Computed values

Q: What does r²SCAN give for tetragonal Ag1 Ru1 Zn1 (P4/nmm)?
A: The reflectivity at 450 nm is 62 %, the reflectivity at 550 nm is 61 %, the reflectivity at 633 nm is 69 % and the reflectivity at 650 nm is 70 %.